Calculated properties

formula & symmetry & functional & net moment [μB/atom] \\
\hline
Tl₄TiO₄ & P2₁/c & r2SCAN+rVV10 & 0.00 \\
KNiPuS₃ & Cmcm & r2SCAN & 0.00 \\
AuRuF₆ & C2/m & r2SCAN+rVV10 & 0.00 \\
K₃TlCo₂F₉ & P-3m1 & r2SCAN+U & 0.00 \\